DFT results

rhombohedral Cl3 Fe1 (space group R$\bar{3}$c, no. 167) by r2SCAN+U+rVV10 fit to orders, mean field -> Néel temperature in the mean-field approximation from a fit to the energies of magnetic configurations 477 K
trigonal Ga1 H1 Si1 Sr1 (space group P3m1, no. 156) by HSE06@PBE -> theoretical E$_{gap}$ 0.89 eV
smithsonite (ZnCO$_{3}$) by HSE06 -> theoretical E$_{g}$^dir 6.82 eV, crystal density 4.40 g cm⁻³; vs experimental value: density 4.43 g/cm³ (smithsonite, calcite type, specific gravity)
Mg9Bi10 (space group R3m) by r2SCAN+rVV10 -> atomic volume 29.7 A^3/atom